Calculated properties

Within DFT-PBE, intermetallic TiAl (#187) (1 + 1 superlattice) is found to have a volume of 16.7 Å³ per atom.